{"formula": "non-crystalline La–Hf–O (26.4 at.% La, 11.3 at.% Hf and 62.3 at.% O)", "xc": "r2SCAN+rVV10", "remark": "a learned potential made the glass", "dens. [g/cm3]": 7.11}
{"formula": "orthorhombic ordered CdTe0.25Se0.75", "sg": "#25", "xc": "r2SCAN + SOC", "remark": "The undoped crystal's own electrons and holes change the coefficient by 10 μV/K or more up to 10¹⁸ per cm³ at 900 K, and the second set's often at heavier doping and lower temperature too. Those values hang on the gap, and on giving electrons and holes the same relaxation time. r2SCAN usually makes a gap too narrow. HSE06 gives these bands a gap of 1.16 eV", "σ_a/τ (undoped, 600 K) [×10¹⁸ per Ω m s]": 0.0024, "σ_a/τ (undoped, 900 K) [×10¹⁸ per Ω m s]": 0.051, "intrinsic b-axis conductivity per unit relaxation time (σ_b/τ) at T = 600 K [×10¹⁸ per Ω m s]": 0.0018, "intrinsic b-axis conductivity per unit relaxation time (σ_b/τ) at T = 900 K [×10¹⁸ per Ω m s]": 0.040, "σ_cc/τ at zero doping and T = 600 K [×10¹⁸ per Ω m s]": 0.0019, "σ_cc/τ at zero doping and T = 900 K [×10¹⁸ per Ω m s]": 0.042}
{"formula": "trigonal NbTiP2", "sg": "#164", "xc": "r2SCAN", "computed band gap [eV]": 0.00}
{"formula": "tetragonal CuPt3Sr2Si4", "sg": "#115", "xc": "r2SCAN", "electric field gradient V_zz at Sr [×10²¹ V/m²]": 2.54, "Sr quadrupolar asymmetry parameter η_Q": 0.48, "abs(C_Q) for Sr [MHz]": 18.7, "highest Sr NQR frequency [MHz]": 3.07, "electric field gradient V_zz at Cu [×10²¹ V/m²]": 1.05, "Cu quadrupolar asymmetry parameter η_Q": 0.00}
{"formula": "trigonal MgAl2C2(10-11) on top of orthorhombic Bi2S3(100)", "xc": "r2SCAN+rVV10", "separation work [J/m²]": 0.58, "shortest interfacial contact distance [angstrom]": 2.27}
{"formula": "rhombohedral NbZrC2(10-14)", "sg": "#166", "case": "outermost layer NbZrC2, subsurface NbZrC2", "xc": "r2SCAN", "Δz of surface C (positive away from the slab center) [angstrom]": 0.01, "Δz of surface Zr (positive away from the slab center) [angstrom]": -0.05, "Δz of surface Nb (positive away from the slab center) [angstrom]": -0.17}
{"formula": "orthorhombic W4Nb2Si5", "sg": "#72", "xc": "r2SCAN", "density of electronic states at ε_F [per eV per atom]": 0.56}
{"formula": "orthorhombic PtLaGe2", "sg": "#63", "xc": "r2SCAN", "electron–phonon mass-enhancement parameter λ": 0.51, "percentage of the electron-phonon coupling constant λ from the three lowest branches [%]": 24, "T_c [K]": 0.94, "anisotropic superconducting transition temperature [K]": 1.1, "critical temperature T_c estimated with McMillan's equation [K]": 1.1, "T_c^AD [K]": 1.1}
{"formula": "ferroelectric LN", "sg": "#161", "case": "Hf-for-Li substitution", "xc": "DD-RSH-CAM", "charge-state transition level (+3/+2) referenced to the VBM [eV]": 4.77, "charge-state transition level (+3/+2) under the CBM [eV]": 1.44}
{"formula": "tetragonal Pt4PdSr2Ge3", "sg": "#115", "xc": "r2SCAN", "NN Pt–Ge separation [angstrom]": 2.43, "NN Pd–Pt separation [angstrom]": 2.63, "NN Sr–Pt separation [angstrom]": 3.25}
{"formula": "tetragonal Zn3Cu4MgSr2", "sg": "#115", "xc": "r2SCAN", "density of electronic states at ε_F [per eV per atom]": 0.45}
{"formula": "monoclinic Cr2CaSe4", "sg": "#10", "xc": "r2SCAN", "NN Cr–Se separation [angstrom]": 2.52, "NN Ca–Se separation [angstrom]": 2.88}
{"formula": "orthorhombic Pd4Si", "sg": "#65", "case": "slab: large", "xc": "RPBE", "remark": "+0.97 eV and +0.44 eV on other faces", "RPBE adsorption energy of O [eV]": 1.16}
{"formula": "hexagonal Cr3Ta4", "sg": "#191", "xc": "r2SCAN", "450 nm reflectance [%]": 62, "550 nm reflectance [%]": 62, "633 nm reflectance [%]": 61, "650 nm reflectance [%]": 61}
{"formula": "ScFe4B2", "sg": "Cmmm", "xc": "r2SCAN", "magnetization M [μB per atom]": 1.21}
{"formula": "orthorhombic Rh2SrGe", "sg": "#63", "xc": "r2SCAN", "maximum ρλ over the transport axes [×10⁻¹⁶ Ω m²]": 94.8}
{"formula": "rhombohedral NiRb3Cs3F8", "sg": "#166", "xc": "r2SCAN+U", "ab-plane hole mass [m_e]": 14, "hole mass parallel to the c-axis [m_e]": 9.9}
{"formula": "monoclinic Ag3InAs2O8", "sg": "#12", "case": "negative charge carriers (e⁻)", "xc": "r2SCAN + SOC", "remark": "The undoped crystal's own electrons and holes change the coefficient by 10 μV/K or more up to 10¹⁸ per cm³ at 900 K, and the second set's often at heavier doping and lower temperature too. Those values hang on the gap, and on giving electrons and holes the same relaxation time. r2SCAN usually makes a gap too narrow. HSE06 gives these bands a gap of 2.00 eV", "thermoelectric power at 900 K and a carrier density of 1e+18 cm⁻³ [μV K⁻¹]": -415, "thermoelectric power at 900 K and a carrier density of 1e+19 cm⁻³ [μV K⁻¹]": -290, "thermoelectric power at 900 K and a carrier density of 1e+20 cm⁻³ [μV K⁻¹]": -120}
{"formula": "rhombohedral PtBi2CaO6", "sg": "#146", "xc": "r2SCAN", "mean longitudinal optical phonon energy [meV]": 38}
{"formula": "monoclinic Ni5O6", "sg": "#12", "xc": "r2SCAN+U", "shear modulus [GPa]": 89.6, "elastic modulus (E) [GPa]": 228, "Poisson's ratio (μ)": 0.27, "mass per unit volume [g/cm3]": 6.12, "bulk modulus [GPa]": 164, "universal anisotropy index (5G_V/G_R + K_V/K_R − 6)": 0.13}
{"formula": "monoclinic MnBrCl", "sg": "#12", "xc": "r2SCAN + SOC", "magnetocrystalline anisotropy K [MJ/m³]": 0.13, "magnetic anisotropy energy (MAE) [meV per magnetic atom]": 0.062}
{"formula": "tetragonal NiCoYSi2", "sg": "#119", "xc": "r2SCAN + SOC", "Co orbital moment for magnetization along the c axis [μ_B]": 0.039, "Ni orbital moment for magnetization along the c axis [μ_B]": 0.015, "Ni orbital moment for magnetization along the a axis [μ_B]": 0.005}
{"formula": "tetragonal Cu5Pt2Pd", "sg": "#139", "xc": "r2SCAN", "mean atoms-in-molecules (AIM) charge on Pd [e]": -0.24, "mean atoms-in-molecules (AIM) charge on Pt [e]": -0.56, "mean atoms-in-molecules (AIM) charge on Cu [e]": 0.27}
{"formula": "trigonal GaCu4Pt", "sg": "#164", "xc": "r2SCAN", "N(E_F) with SOC [per eV per atom]": 0.33}
{"formula": "tetragonal GaNiMg2Ba", "sg": "#123", "xc": "r2SCAN", "computed band gap [eV]": 0.00}
{"formula": "W0.25Mo0.75Te2/ZrS2 bilayer", "xc": "r2SCAN+rVV10 with HSE06 band edges", "remark": "unreliable, as it has next to no gap; this method failed a lab check: barrier for holes", "valence band offset (bottom layer relative to the top layer) [eV]": -1.82}
{"formula": "α-MgH2", "sg": "P42/mnm", "case": "at 300 K", "xc": "r2SCAN", "κ_L along a in a single 100 nm grain [W m⁻¹ K⁻¹]": 20, "lattice contribution to the thermal conductivity along b within one grain of size 100 nm [W m⁻¹ K⁻¹]": 20, "lattice thermal conductivity κ_L of an individual 100 nm crystallite along the c axis [W m⁻¹ K⁻¹]": 30}
{"formula": "tetragonal Cd5ZnNi4Pd2", "sg": "#139", "case": "pressure: 1.5 GPa", "xc": "PBEsol", "computed band gap [eV]": 0.00}
{"formula": "InGaBAlSb4", "sg": "Pm", "xc": "r2SCAN", "enthalpy of formation [eV/atom]": 0.05}
{"formula": "orthorhombic Pt3V12As", "sg": "#47", "xc": "r2SCAN", "size of the spin moment per vanadium atom with spin-orbit interaction included [μ_B]": 0.00}
{"formula": "triclinic Ag2VO6As", "sg": "#2", "xc": "r2SCAN", "elastic constant C44 [GPa]": 20.3, "elastic constant C55 [GPa]": 14.8, "elastic constant C66 [GPa]": 26.3, "elastic constant C14 [GPa]": -8.9, "elastic constant C15 [GPa]": 7.9, "elastic constant C16 [GPa]": -8.9}
{"formula": "monoclinic MoICl3", "sg": "#9", "xc": "HSE06", "size of the largest magnetic moment inside any molybdenum atomic sphere [μ_B]": 1.70, "size of the largest magnetic moment inside any iodine atomic sphere [μ_B]": 0.30}